Simulation summary

Within r2SCANh, BaRuO$_{4}$ (I4$_{1}$/amd) is found to have a net magnetic moment of 0.00 μB per formula unit. Within SCAN, SrRuO$_{3}$ (P4/mbm) (remark: another spin order may be lower) is found to have a net magnetic moment of 2.00 μB per formula unit.